Computed values

| compound | space group | method | band gap by HSE06 with spin-orbit coupling [eV] |
|---|---|---|---|
| trigonal Zn2SnSbAsTe | P3m1 | HSE06 with spin-orbit coupling | 0.04 |